DFT results

compound, symmetry, functional, result
CsMnF4, R-3, DFT (PBE), conventional cell volume (hexagonal axes) 1118 Å³; number of atoms in the cell 54; volume per atom 20.71 Å³
MoSe3, P1, r²SCAN+rVV10, cell volume 1629 Å³; number of atoms in the cell 72
Rb2In2PbSn, P4mm, BLYP, volume of the conventional unit cell 249.2 Å³; number of atoms in the cell 6
rhombohedral HoOF, -, DFT (PBEsol), cell volume V (hexagonal axes) 232.0 Å³; number of atoms in the cell 18; volume per atom 12.89 Å³
YSc2N3, Immm, DFT (PBEsol), cell volume (Z = 2) 146.7 Å³
Lu2B2O4SeS, Cm, optB88-vdW, conventional cell volume (Z = 2) 360.7 Å³
BiAlB2O6, C2, DFT (PBEsol), unit cell volume 281.8 Å³; number of formula units Z 2; volume per atom 14.09 Å³
HfWCN, P3m1, DFT (PBE), cell volume (4 atoms) 45.29 Å³
MgK2ZnF6, Fm-3m, HSE06 hybrid DFT, volume of the conventional unit cell 528.2 Å³; number of formula units Z 4
Ho2Ni2Al, Immm, r2SCAN meta-GGA, unit cell volume 181.8 Å³; number of atoms in the cell 10
RbKHgSb, P63mc, PET-OMAD-S (machine-learned potential), cell volume (Z = 2) 291.4 Å³; volume per atom 36.43 Å³
K2C2O4, Pbam, r²SCAN+rVV10, unit cell volume 220.6 Å³; number of formula units Z 2
Ca2Nb2O7, C2/m, r2SCAN meta-GGA, volume of the unit cell 351.8 Å³; number of formula units Z 2
Ti4VPd3, P4/mmm, DFT (PBEsol), volume of the unit cell 119.8 Å³; number of atoms in the cell 8
In2Ga4As3Sb3, P3m1, r2SCAN meta-GGA, unit cell volume (12 atoms) 332.7 Å³
YSbTe, I4/mmm, r²SCAN+rVV10, unit cell volume (Z = 4) 336.6 Å³
BaSr2ReO6, I4/m, MACE-MPA-0 (machine-learned potential), unit cell volume (20 atoms) 323.8 Å³
RbCrUO6, P21/c, r²SCAN+U, unit cell volume 587.5 Å³; number of atoms in the cell 36
Li3Sr2CaBi3, P63/mcm, r²SCAN+rVV10, volume of the conventional unit cell 504.7 Å³; number of atoms in the cell 18
La21Mn8Si7C12, Fm-3m, r2SCAN meta-GGA, unit-cell volume 4245 Å³; number of formula units Z 4
LaYSn6, Fm-3m, r2SCAN meta-GGA, volume of the unit cell 857.6 Å³; number of formula units Z 4; volume per atom 26.80 Å³
LaY2Fe9, R-3m, SevenNet-l3i5 (machine-learned potential), "volume of the unit cell (hexagonal axes, 36 atoms) 569.1 Å³"
YMnF6, Fm-3m, r²SCAN+rVV10, conventional cell volume (32 atoms) 544.9 Å³; volume per atom 17.03 Å³
LaY2NO2, P-3m1, DFT-LDA, unit cell volume 86.04 Å³; number of atoms in the cell 6; volume per atom 14.34 Å³
WMoS2Te2, P3m1, optB88-vdW, cell volume 134.8 Å³; number of formula units Z 1
Ba3CaMg, Pm-3m, r2SCAN meta-GGA, volume of the unit cell (15 atoms) 777.4 Å³
Mo5SiSb2, I4/mcm, r2SCAN meta-GGA, unit-cell volume 521.6 Å³; number of formula units Z 4
Nb3CoSb, P21/m, r2SCAN meta-GGA, unit-cell volume 178.2 Å³; number of formula units Z 2
Tb2MgGe2H, P4/mbm, DFT (PBEsol), unit cell volume 214.7 Å³; number of formula units Z 2
LuOCl, P4/nmm, r²SCAN+rVV10, cell volume V 94.80 Å³; number of formula units Z 2; volume per atom 15.80 Å³
WAsBr, Pm, rev-vdW-DF2, cell volume 253.7 Å³; number of atoms in the cell 12; volume per atom 21.14 Å³
Fe4Pt3Pd2, C2/m, DFT (PBEsol), unit-cell volume (18 atoms) 244.2 Å³